- Pd4In3Sb (space group Cmmm): r2SCAN unit cell volume 316.4 Å³, number of atoms in the cell 16, volume per atom 19.77 Å³
- Ga₃B₂NAs₄ (space group R3m, No. 160): LDA volume of the conventional unit cell (hexagonal axes) 486.3 Å³, number of atoms in the cell 30, volume per atom 16.21 Å³
- InKO₂ (space group P6₃/mmc, No. 194): r2SCAN unit-cell volume 115.7 Å³, number of atoms in the cell 8
- Ti₂SiGe₃ (space group Pm, No. 6): PET-OMat-S (machine-learned potential) volume of the conventional unit cell 95.42 Å³, number of formula units Z 1
- Mn₄NbSc (space group R3m, No. 160): r2SCAN cell volume (hexagonal axes) 281.3 Å³, number of atoms in the cell 18, volume per atom 15.63 Å³
- θ-TaN (space group P6̄m2, No. 187): optB88-vdW volume of the conventional unit cell 21.92 Å³, number of formula units Z 1
- Ag₂Au₃Ni₃ (space group Fmm2, No. 42): r2SCAN (remark: doubtful) unit-cell volume (32 atoms) 479.2 Å³, volume per atom 14.97 Å³
- AgPtCd₂ (space group P4/mmm, No. 123): PBEsol volume of the conventional unit cell (Z = 1) 69.35 Å³
- Fe₂GeO₅ (space group Pnnm, No. 58): r2SCAN+U volume of the unit cell (32 atoms) 410.6 Å³, volume per atom 12.83 Å³
- ZnMg₃S₄ (space group P6̄m2, No. 187): SevenNet-l3i5 (machine-learned potential) unit-cell volume 166.6 Å³, number of formula units Z 1, volume per atom 20.82 Å³
- PtMnB (space group Cmcm, No. 63): r2SCAN unit cell volume (12 atoms) 139.0 Å³, volume per atom 11.58 Å³
- Zr₃SrN₄ (space group I4/mmm, No. 139): r2SCAN conventional cell volume (16 atoms) 210.9 Å³
- Pb₃ZrPd₂ (space group Fmm2, No. 42): r2SCAN conventional cell volume 537.8 Å³, number of formula units Z 4
- NbAgCs₂Te₄ (space group Fddd, No. 70): r2SCAN+rVV10 volume of the unit cell 2578 Å³, number of atoms in the cell 64, volume per atom 40.28 Å³
- Pt₂NbCd (space group P4/mmm, No. 123): LAK volume of the conventional unit cell (4 atoms) 70.63 Å³
- Ru₂WNbTa₂ (space group Cmmm, No. 65): PBEsol unit cell volume (Z = 2) 189.6 Å³
- NaGeBr₃ (space group R3c, No. 161): r2SCAN+rVV10 unit cell volume (hexagonal axes) 933.9 Å³, number of formula units Z 6
- AlWN₂ (space group P3m1, No. 156): PBEsol volume of the conventional unit cell 44.14 Å³, number of formula units Z 1
- Fe₅Ge (space group P3̄m1, No. 164): r2SCAN cell volume V 71.89 Å³, number of atoms in the cell 6, volume per atom 11.98 Å³
- Cs₄GeP₄Se₁₂ (space group Pca2₁, No. 29): r2SCAN+D3 unit cell volume (Z = 4) 2692 Å³
- Al₃Ga₅As₈ (space group Cm, No. 8): GFN1-xTB (tight binding) volume of the unit cell 739.7 Å³, number of formula units Z 2
- ZnS (space group P4₂/mnm, No. 136): r2SCAN+rVV10 volume of the conventional unit cell 162.6 Å³, number of formula units Z 4
- BaTeH₆ (space group C2, No. 5): r2SCAN volume of the unit cell 230.0 Å³, number of atoms in the cell 16, volume per atom 14.37 Å³
- chalcopyrite AlAgTe₂: PET-OMAD-S+D3(BJ) (machine-learned potential) unit-cell volume (Z = 4) 462.8 Å³
- MgCaSrAsP (space group Cmc2₁, No. 36): r2SCAN cell volume V (20 atoms) 512.0 Å³, volume per atom 25.60 Å³
- GeSSe (space group P3m1): PBE+D3(BJ) unit cell volume 62.03 Å³, number of formula units Z 1
- MgBaPF (space group P4/nmm, No. 129): r2SCAN unit-cell volume 177.6 Å³, number of atoms in the cell 8, volume per atom 22.20 Å³
- IrMg₂O₄ (space group C222₁, No. 20): r2SCAN cell volume 612.1 Å³, number of formula units Z 8
- WMoC2 (space group Imm2): r2SCAN+rVV10 conventional cell volume (16 atoms) 165.2 Å³, volume per atom 10.33 Å³
- Ta₂FeSe₆ (space group P6₃/mcm, No. 193): r2SCAN+rVV10 volume of the conventional unit cell 383.0 Å³, number of formula units Z 2
- AlBAsSb (space group Pmm2, No. 25): PBEsol unit cell volume 82.43 Å³, number of formula units Z 1
- Ti2N2O (space group Cmc21): LDA conventional cell volume 317.8 Å³, number of atoms in the cell 20